Simulation summary

1. W3Be4B4 (I4/mmm): r2SCAN cell volume V 195.6 Å³, number of atoms in the cell 22, volume per atom 8.890 Å³
2. LiTcP (P4/nmm): r2SCAN cell volume V (Z = 2) 92.52 Å³
3. Ba5Bi6O18 (R-3): r2SCAN cell volume V (hexagonal axes) 1403 Å³, number of atoms in the cell 87, volume per atom 16.13 Å³
4. CaAl2Si2-type BaCd2As2 (P-3m1): PBEsol cell volume V (Z = 1) 133.1 Å³, volume per atom 26.62 Å³
5. Au2CS3 (P21/m): optB88-vdW cell volume V 254.3 Å³, number of atoms in the cell 12, volume per atom 21.19 Å³
6. Rb2BaCd2Se4 (C2/m): PBEsol cell volume V (Z = 2) 588.7 Å³
7. SiGe3 (I-42d): GFN1-xTB (tight binding) cell volume V 379.6 Å³, number of formula units Z 4
8. C16H22Br6F2As2Sn (P-1): r2SCAN+D3(BJ) cell volume V (Z = 1) 665.4 Å³
9. BaTl2 (P63/mmc): MACE-MPA-0 (machine-learned potential) cell volume V (Z = 2) 212.3 Å³, volume per atom 35.39 Å³
10. La3TiAl2O9 (P4/mmm): PBEsol cell volume V 167.5 Å³, number of formula units Z 1, volume per atom 11.17 Å³
11. KTa4O8F5 (C2221): r2SCAN cell volume V (Z = 4) 1056 Å³
12. AuCu3O2 (P2): HSE06 cell volume V (Z = 2) 170.1 Å³, volume per atom 14.17 Å³
13. KTl2InBr4 (P2/m): PET-OMat-S (machine-learned potential) cell volume V 306.3 Å³, number of atoms in the cell 8
14. CsYTe3O8 (R-3): vdW-DF2 cell volume V (hexagonal axes, 78 atoms) 1492 Å³
15. Mg3Zn5S7Se (P3m1): PBEsol cell volume V 333.2 Å³, number of formula units Z 1
16. ScAlRu2 (Fm-3m): r2SCAN cell volume V (Z = 4) 236.6 Å³